First-principles data

## SnSi5 (P21/m)
DFT-r2SCAN results
unit cell volume (Z = 6): 794.9 Å³
volume per atom: 22.08 Å³

## tetragonal SrPbNb2O6 (P4/mmm)
DFT-PBEsol results
cell volume: 130.7 Å³
number of formula units Z: 1

## rhombohedral TaW (R-3m)
PET-MAD-S 1.6 (machine-learned potential) results
unit cell volume (hexagonal axes): 104.6 Å³
number of atoms in the cell: 6
volume per atom: 17.43 Å³

## monoclinic C12H11IN2S (Cc)
r2SCAN+rVV10 results
cell volume (Z = 4): 1212 Å³

## monoclinic PtNi5 (C2/m)
MACE-MPA-0 (machine-learned potential) results
cell volume: 141.8 Å³
number of atoms in the cell: 12

## monoclinic TiMoCl6 (C2)
r2SCAN+U+rVV10 results
volume of the unit cell (Z = 2): 389.6 Å³

## MgMo2O7 (P21/c)
r2SCAN+rVV10 results
volume of the conventional unit cell: 596.8 Å³
number of atoms in the cell: 40

## orthorhombic ZrV2O5 (Pmc21)
r2SCAN+U results
unit-cell volume (Z = 4): 325.1 Å³
volume per atom: 10.16 Å³

## TmVNi3B (P6/mmm)
DFT-PBE results
unit-cell volume: 152.5 Å³
number of atoms in the cell: 12
volume per atom: 12.71 Å³

## hexagonal SrPd3AgIn (P-6m2)
DFT-r2SCAN results
unit cell volume (6 atoms): 122.7 Å³
volume per atom: 20.45 Å³

## bixbyite indium(III) oxide
CHGNet 0.3.0 (machine-learned potential) results
unit cell volume: 1090 Å³
number of atoms in the cell: 80

## Hf4MgC2As (P-6m2)
DFT-PBEsol results
conventional cell volume: 134.4 Å³
number of atoms in the cell: 8
volume per atom: 16.80 Å³

## RbCuAl(PO4)2 (P21/c)
r2SCAN+U results
volume of the conventional unit cell: 658.3 Å³
number of formula units Z: 4
volume per atom: 12.66 Å³

## NiInSn (Ima2)
r2SCAN+rVV10 results
unit-cell volume: 217.7 Å³
number of atoms in the cell: 12

## Hf6HgPb2 (P-62m)
DFT-HSE06 results
unit-cell volume: 203.0 Å³
number of formula units Z: 1
volume per atom: 22.55 Å³

## tetragonal Cs3CdCl5 (I4/mcm)
DFT-PBE results
unit cell volume: 1385 Å³
number of formula units Z: 4
volume per atom: 38.46 Å³